crystal & space group & system & theory & surface ionization energy [eV] \\
\hline
Ag3AsSe4 & Pmn21 & (010) surface & r²SCAN+rVV10 & 5.3 \\
KGdMo$_2$O$_8$ & Pbcn & (010) slab & r²SCAN & 6.0 \\